Ca3Sn2 (P4/mbm) by r2SCAN -> unit cell volume (10 atoms) 315.0 Å³